First-principles data

r²SCAN with HSE06 band edges gives substitutional molybdenum on the vanadium site in ScVO8Se2 in No. 14 a 0–0 transition energy for hole capture starting from charge state 0 of 2.54 eV, a relaxation energy for hole capture in charge state 0 of 0.89 eV, an average vibrational quantum for hole capture by a center of charge 0 of 78 meV, a lower limit of the Huang-Rhys parameter for hole capture at q = 0 of 11.4, a classical barrier height E_b for nonradiative h⁺ capture at q = 0 of 0.76 eV and an E_em (radiative h⁺ capture, initial charge 0) of 1.65 eV.